Simulation summary

* tetragonal Ag1 Pt2 Rh1 [P4/mmm]: r2SCAN meta-GGA heat of formation 0.0 eV per atom
* tetragonal Au2 Cu1 Sn1 [P4/mmm]: PET-OMat-S (machine-learned potential) heat of formation 0.0 eV per atom
* Li5AgCl6 [C2/m]: r2SCAN meta-GGA heat of formation -1.8 eV per atom
* monoclinic Cu1 O20 V8 [P2/m]: r2SCAN meta-GGA heat of formation -2.4 eV per atom